According to r2SCAN+U+rVV10, the (11-20) surface of CsNiBr3 in P63/mmc (ending in Br over CsNiBr) has a μ_loc (topmost Ni atoms) of 1.63 Bohr magnetons.